First-principles data

Y₃Ni₄Al₂ [C2/m, monoclinic] | DFT-r2SCAN | optical dielectric constant (real part, 633 nm): -4.2 | ε2 at 633 nm: 18
BaGeF [R3̄m, rhombohedral] | DFT-r2SCAN | optical dielectric constant (real part, 633 nm): 12 | ε2 at 633 nm: 7.6